First-principles data

Formula	Space group	Functional	Result
MgGeO$_{3}$ ilmenite	-	HSE06	unit cell volume (hexagonal axes) 290.1 Å³; number of atoms in the cell 30
HgMg$_{2}$S$_{2}$Se	Cm, monoclinic	WC	cell volume V (12 atoms) 300.8 Å³
Pb$_{17}$PtZr$_{6}$Ti$_{12}$O$_{54}$	Pm, monoclinic	r2SCAN	volume of the conventional unit cell 1229 Å³; number of atoms in the cell 90
CoRuCuAl3	I4/mmm	PET-OMat-S (machine-learned potential)	unit-cell volume (24 atoms) 307.9 Å³
C6Cl6	P21/c	HSE06+D3	unit cell volume 482.5 Å³; number of formula units Z 2; volume per atom 20.10 Å³
Mg$_{3}$WAs$_{3}$	Cmcm, orthorhombic	PBEsol	unit cell volume 548.4 Å³; number of atoms in the cell 28
Mo$_{2}$Si$_{3}$C$_{5}$	P3m1, trigonal	PBEsol	conventional cell volume 112.6 Å³; number of formula units Z 1; volume per atom 11.26 Å³
Cs$_{2}$YbBrCl$_{3}$	C2/m, monoclinic	HSE06	cell volume V (Z = 2) 526.9 Å³; volume per atom 37.64 Å³